DFT results

Formula  Theory  Remark  Result
ZrSi2(001) on Al4CO4(010)  r2SCAN+rVV10  this method failed a lab check: work of separation  ideal work of separation 0.98 J/m²
GaAs(100) on NiO(100)  r2SCAN+rVV10  -  ideal work of separation 1.12 J/m²; shortest distance across the interface 1.95 Å; interfacial dipole energy 0.79 eV
Ho2O2Se(01-11) on RbLuS2(10-11)  r2SCAN+rVV10  -  ideal work of separation 0.89 J/m²; shortest distance across the interface 2.20 Å; interfacial dipole energy 1.17 eV
TiSi(210) on MoSi2(001)  r2SCAN+rVV10  -  ideal work of separation 2.54 J/m²; shortest distance across the interface 2.26 Å; contact potential difference (CPD) -0.13 eV
Sn(110) on Hf3Si2(110), fit 3  r2SCAN+rVV10  -  ideal work of separation 2.98 J/m²; shortest distance across the interface 2.78 Å; contact potential difference (CPD) 0.372 eV
rhombohedral Al2O3(0001) on In4Sn3O12(001)  r2SCAN+rVV10  -  ideal work of separation 1.90 J/m²; shortest distance across the interface 1.77 Å; interfacial dipole energy 0.466 eV
Ag(110) on Lu2O3(110)  r2SCAN+rVV10  this method failed a lab check: work of separation  ideal work of separation 1.04 J/m²
Ba4Sb2O(001) on KErS2(10-14)  r2SCAN+rVV10  -  ideal work of separation 0.45 J/m²; shortest distance across the interface 3.10 Å; interfacial dipole energy -0.19 eV
Tb(0001) on K2PtCl4(111)  r2SCAN+rVV10  this method failed a lab check: work of separation  ideal work of separation 2.45 J/m²
monoclinic HfZrO4(001) [ferroelectric hafnia (100)] on GeAsSe(001)  r2SCAN+rVV10  -  ideal work of separation 0.507 J/m²; shortest distance across the interface 2.93 Å; interfacial dipole energy 0.933 eV
Fm-3m ThSe(100) on P63/mmc Co(0001)  r2SCAN+rVV10  -  ideal work of separation 2.21 J/m²; shortest distance across the interface 2.51 Å; contact potential difference (CPD) -2.41 eV
Na(100) on ZrTe3(001)  r2SCAN+rVV10  -  ideal work of separation 0.980 J/m²; shortest distance across the interface 3.08 Å; contact potential difference (CPD) -2.18 eV
GaAs(111)B on rhombohedral Al2O3(0001)  r2SCAN+rVV10  -  ideal work of separation 1.41 J/m²; shortest distance across the interface 1.90 Å; interfacial dipole energy 0.453 eV
WB2(10-12) on hexagonal Si3N4(10-10)  r2SCAN+rVV10  this method failed a lab check: work of separation  ideal work of separation 2.95 J/m²
1T'-MoTe2(001) on Hf2Ge(101)  r2SCAN+rVV10  -  ideal work of separation 1.23 J/m²; shortest distance across the interface 2.80 Å; contact potential difference (CPD) 1.12 eV
P-62m Pd2Si(11-21) on I4122 CdAs2(110)  r2SCAN+rVV10  this method failed a lab check: work of separation  ideal work of separation 1.22 J/m²
P63mc MgTe(10-10) on Fm-3m CaF2(111)  r2SCAN+rVV10  -  ideal work of separation 0.477 J/m²; shortest distance across the interface 1.91 Å; interfacial dipole energy 1.32 eV
TiO2(110) (P4_2/mnm) on InP(110)  r2SCAN+rVV10  -  ideal work of separation 0.42 J/m²; shortest distance across the interface 1.61 Å; interfacial dipole energy 0.78 eV
Ni(111) on Sb(0001)  r2SCAN+rVV10  -  ideal work of separation 1.84 J/m²; shortest distance across the interface 2.56 Å; contact potential difference (CPD) 0.628 eV
MoC(10-10) on Al(111)  r2SCAN+rVV10  -  ideal work of separation 3.79 J/m²; shortest distance across the interface 1.99 Å; contact potential difference (CPD) 1.28 eV
NbTe2(20-1) on Al(111)  r2SCAN+rVV10  -  ideal work of separation 0.67 J/m²; shortest distance across the interface 2.87 Å; contact potential difference (CPD) 0.92 eV
WS2(0001) on rhombohedral Al2O3(0001)  r2SCAN+rVV10  -  ideal work of separation 0.46 J/m²; shortest distance across the interface 2.84 Å; interfacial dipole energy -0.60 eV
F-43m BeS(110) on F-43m SiGe(110)  r2SCAN+rVV10  -  ideal work of separation 0.76 J/m²; shortest distance across the interface 2.27 Å; interfacial dipole energy -0.24 eV
Ba2MgWO6(110) on CuInSe2(110)  r2SCAN+rVV10  -  ideal work of separation 0.604 J/m²; shortest distance across the interface 2.01 Å; interfacial dipole energy -0.995 eV